When CdMgSe$_2$ (Pmc2$_1$, #26) is calculated with r²SCAN+rVV10, the phonon entropy at 50 K is 26.0 J/(mol K), the phonon entropy at 100 K is 61.2 J/(mol K), the phonon entropy at 200 K is 114.8 J/(mol K), the phonon entropy at 298 K is 151.2 J/(mol K), the phonon entropy at 600 K is 218.8 J/(mol K) and the phonon entropy at 1000 K is 269.2 J/(mol K).
When PdNi$_3$Ca$_3$O$_8$ (R-3m, #166) is calculated with r²SCAN+U, the phonon entropy at 50 K is 9 J/(mol K), the phonon entropy at 100 K is 52 J/(mol K), the phonon entropy at 200 K is 170 J/(mol K), the phonon entropy at 298 K is 276 J/(mol K), the phonon entropy at 600 K is 507 J/(mol K) and the phonon entropy at 1000 K is 690 J/(mol K).
When Ag$_3$NaS$_2$ (Fd-3m, #227) is calculated with DFT-r2SCAN, the phonon entropy at 50 K is 72.0 J/(mol K), the phonon entropy at 100 K is 134.4 J/(mol K), the phonon entropy at 200 K is 220.2 J/(mol K), the phonon entropy at 298 K is 275.4 J/(mol K), the phonon entropy at 600 K is 378.0 J/(mol K) and the phonon entropy at 1000 K is 453.6 J/(mol K).
When Ga$_2$Ca$_5$N$_4$ (Cmce, #64) is calculated with DFT-r2SCAN, the phonon entropy at 50 K is 16 J/(mol K), the phonon entropy at 100 K is 67 J/(mol K), the phonon entropy at 200 K is 176 J/(mol K), the phonon entropy at 298 K is 263 J/(mol K), the phonon entropy at 600 K is 438 J/(mol K) and the phonon entropy at 1000 K is 574 J/(mol K).
When Hf$_3$GaN$_2$ (P6$_3$/mmc, #194) is calculated with DFT-r2SCAN, the phonon entropy at 50 K is 14.4 J/(mol K), the phonon entropy at 100 K is 52.2 J/(mol K), the phonon entropy at 200 K is 115.8 J/(mol K), the phonon entropy at 298 K is 163.2 J/(mol K), the phonon entropy at 600 K is 258.0 J/(mol K) and the phonon entropy at 1000 K is 332.4 J/(mol K).
When VS$_3$ (P2$_1$/m, #11) is calculated with r²SCAN+rVV10, the phonon entropy at 50 K is 6.0 J/(mol K), the phonon entropy at 100 K is 24.4 J/(mol K), the phonon entropy at 200 K is 64.8 J/(mol K), the phonon entropy at 298 K is 96.4 J/(mol K), the phonon entropy at 600 K is 160.4 J/(mol K) and the phonon entropy at 1000 K is 210.4 J/(mol K).
We ran r²SCAN+rVV10 on WSn$_3$O$_6$ (C2/c, #15) and found that its phonon entropy at 50 K is 35 J/(mol K), its phonon entropy at 100 K is 90 J/(mol K), its phonon entropy at 200 K is 185 J/(mol K), its phonon entropy at 298 K is 259 J/(mol K), its phonon entropy at 600 K is 413 J/(mol K) and its phonon entropy at 1000 K is 535 J/(mol K).
We ran DFT-r2SCAN on SnPdS (P2$_1$3, #198) and found that its phonon entropy at 50 K is 8.7 J/(mol K), its phonon entropy at 100 K is 30.6 J/(mol K), its phonon entropy at 200 K is 69.0 J/(mol K), its phonon entropy at 298 K is 95.7 J/(mol K), its phonon entropy at 600 K is 146.1 J/(mol K) and its phonon entropy at 1000 K is 183.9 J/(mol K).